Computed values

When Sc3Pd4Ga2 (C2/m) is calculated with r²SCAN, the interband ε2 (0.5 eV) is 71, the interband ε2 (0.75 eV) is 57, the interband ε2 (1 eV) is 41, the interband ε2 (1.25 eV) is 25, the interband ε2 (1.5 eV) is 18 and the interband ε2 (2 eV) is 10.